First-principles data

We ran r2SCAN+rVV10 on I4/mcm Zr2Si(101) on Pbam Ru5Si3(010) and found that its ideal work of separation (W_sep) is 4.52 J/m², its closest atomic contact across the interface is 2.37 Å and its interfacial contact potential is -1.35 eV.
We ran r2SCAN+rVV10 on Ni3S2(01-12) (R32) deposited on RbLaO2(10-14) (R-3m) (remark: this method failed a lab check: work of separation) and found that its ideal work of separation (W_sep) is 1.08 J/m².
We ran r2SCAN+rVV10 on Hf2N2S(01-11) (P-3m1) deposited on ZrS3(001) (P21/m) and found that its ideal work of separation (W_sep) is 0.42 J/m², its closest atomic contact across the interface is 3.05 Å and its interface dipole potential step ΔV is 0.56 eV.
We ran r2SCAN+rVV10 on PdCu3(100) (Pm-3m) deposited on BaAg5(11-21) (P6/mmm) and found that its ideal work of separation (W_sep) is 2.41 J/m², its closest atomic contact across the interface is 2.62 Å and its interfacial contact potential is 1.63 eV.
We ran r2SCAN+rVV10 on Al2O3(100) (C2/m) deposited on UO3(100) (Pm-3m) and found that its ideal work of separation (W_sep) is 0.500 J/m², its closest atomic contact across the interface is 1.98 Å and its interface dipole potential step ΔV is 1.18 eV.
We ran r2SCAN+rVV10 on the Ga(010)–N-terminated ε-TaN-structured TaN(11−21) interface and found that its separation work is 1.92 J/m², its W_adh (upper limit 2 × metal surface energy) is 1.92 J/m², its θ_c is 63 deg and its separation between the metal and substrate slabs is 1.33 Å.
When Au(001) on WSi2(001) (molybdenum disilicide structure) is calculated with r2SCAN+rVV10, the separation work is 2.86 J/m², the W_adh (upper limit 2 × metal surface energy) is 2.79 J/m², the θ_c is 0 deg and the separation between the metal and substrate slabs is 1.91 Å.
When Hf2S(10-10) (P63/mmc) deposited on AlP(111)A (F-43m) is calculated with r2SCAN+rVV10 (remark: this method failed a lab check: work of separation), the ideal work of separation (W_sep) is 2.07 J/m².
We ran r2SCAN+rVV10 on Nb3Au(100) (Pm-3n) deposited on CaTiO3(010) (Pnma) (remark: this method failed a lab check: work of separation) and found that its ideal work of separation (W_sep) is 3.11 J/m².
When Au(111) (Fm-3m) deposited on Se(10-10) (P3121) is calculated with r2SCAN+rVV10 (remark: this method failed a lab check: work of separation), the ideal work of separation (W_sep) is 0.658 J/m².
When Ca3Ti2O7(100) (Cmc21) deposited on Ta3N5(110) (Cmcm), coincidence cell 2 is calculated with r2SCAN+rVV10, the ideal work of separation (W_sep) is 1.38 J/m², the closest atomic contact across the interface is 1.99 Å and the interface dipole potential step ΔV is -3.10 eV.
We ran r2SCAN+rVV10 on the Ir(111)–SnO2(110) interface (remark: this method failed a lab check: a work of adhesion's change between two substrates) and found that its separation work is 1.77 J/m², its W_adh (upper limit 2 × metal surface energy) is 1.77 J/m² and its θ_c is 113 deg.
When Cd(0001) (P63/mmc) deposited on BP(110) (F-43m) is calculated with r2SCAN+rVV10 (remark: this method failed a lab check: work of separation), the ideal work of separation (W_sep) is 0.955 J/m².
We ran r2SCAN+rVV10 on Ag(111) (Fm-3m) deposited on CaUO4(01-12) (R-3m) (remark: this method failed a lab check: work of separation) and found that its ideal work of separation (W_sep) is 0.749 J/m².
When Fm-3m PbF2(111) on R-3m MgB9N(10-11) is calculated with r2SCAN+rVV10, the ideal work of separation (W_sep) is 1.50 J/m², the closest atomic contact across the interface is 1.43 Å and the interface dipole potential step ΔV is -0.697 eV.
When Ta(110) (Im-3m) deposited on NiFe2O4(100) (Imma) [spinel (110)] is calculated with r2SCAN+rVV10 (remark: this method failed a lab check: work of separation), the ideal work of separation (W_sep) is 4.00 J/m².
When I41/a CaWO4(001) on Pm-3m LaAlO3(100) is calculated with r2SCAN+rVV10, the ideal work of separation (W_sep) is 1.86 J/m², the closest atomic contact across the interface is 1.82 Å and the interface dipole potential step ΔV is 0.35 eV.
When WC(11-20) (P-6m2) deposited on MoSe2(0001) (P63/mmc) is calculated with r2SCAN+rVV10 (remark: this method failed a lab check: work of separation), the ideal work of separation (W_sep) is 1.21 J/m².
We ran r2SCAN+rVV10 on CaPtF6(01-12) (R-3) deposited on InGaSb2(100) (P-4m2) [zincblende (110)] and found that its ideal work of separation (W_sep) is 0.55 J/m², its closest atomic contact across the interface is 2.00 Å and its interface dipole potential step ΔV is 0.62 eV.
When the CuPd(110)–Pd2Si(10−11) interface is calculated with r2SCAN+rVV10, the separation work is 2.94 J/m², the W_adh (upper limit 2 × metal surface energy) is 2.94 J/m², the θ_c is 59 deg and the separation between the metal and substrate slabs is 1.75 Å.
When ScSi(010) (Cmcm) deposited on Zr2Se(100) (Pnnm) is calculated with r2SCAN+rVV10, the ideal work of separation (W_sep) is 1.66 J/m², the closest atomic contact across the interface is 2.43 Å and the interfacial contact potential is -1.28 eV.
We ran r2SCAN+rVV10 on R-3m Ba3V2O8(0001) on R-3m RbDyO2(0001) and found that its ideal work of separation (W_sep) is 0.651 J/m², its closest atomic contact across the interface is 2.77 Å and its interface dipole potential step ΔV is 0.926 eV.
When TiAl3(001) (I4/mmm) deposited on Bi2TeO6(010) (Cmce) is calculated with r2SCAN+rVV10 (remark: this method failed a lab check: work of separation), the ideal work of separation (W_sep) is 4.72 J/m².
When AlInAs2(100) (P-4m2) [zincblende (110)] deposited on Cu2HgSiTe4(001) (I-42m) is calculated with r2SCAN+rVV10, the ideal work of separation (W_sep) is 0.48 J/m², the closest atomic contact across the interface is 2.33 Å and the interface dipole potential step ΔV is 0.00 eV.
When P-4m2 AlInP2(100) [zincblende (110)] on F-43m GaP(110) is calculated with r2SCAN+rVV10, the ideal work of separation (W_sep) is 2.18 J/m², the closest atomic contact across the interface is 2.34 Å and the interface dipole potential step ΔV is -0.00941 eV.
When HfC(100) (Fm-3m) deposited on Lu2Si2O7(010) (C2/m), coincidence cell 2 is calculated with r2SCAN+rVV10 (remark: this method failed a lab check: work of separation), the ideal work of separation (W_sep) is 1.45 J/m².
We ran r2SCAN+rVV10 on SrCaSi(101) (Pnma) deposited on ZnSiN2(120) (Pna21) and found that its ideal work of separation (W_sep) is 2.19 J/m², its closest atomic contact across the interface is 2.38 Å and its interface dipole potential step ΔV is -1.55 eV.
We ran r2SCAN+rVV10 on Fm-3m TiC(100) on Cmcm TlI(010) (remark: this method failed a lab check: work of separation) and found that its ideal work of separation (W_sep) is 0.47 J/m².
We ran r2SCAN+rVV10 on GaAs(110) (F-43m) deposited on AgIn5Se8(001) (P-42m) and found that its ideal work of separation (W_sep) is 0.28 J/m², its closest atomic contact across the interface is 2.62 Å and its interface dipole potential step ΔV is -0.56 eV.
We ran r2SCAN+rVV10 on Fm-3m Au(110) on R-3m RbHoS2(10-14) (remark: this method failed a lab check: work of separation) and found that its ideal work of separation (W_sep) is 1.14 J/m².
When I41/amd TiO2(101) on R-3m GeSb2Te4(0001) is calculated with r2SCAN+rVV10, the ideal work of separation (W_sep) is 0.263 J/m², the closest atomic contact across the interface is 3.09 Å and the interface dipole potential step ΔV is 0.325 eV.
When Co2B(101) (I4/mcm) deposited on MnAl(001) (P4/mmm) is calculated with r2SCAN+rVV10, the ideal work of separation (W_sep) is 4.15 J/m², the closest atomic contact across the interface is 2.16 Å and the interfacial contact potential is 0.74 eV.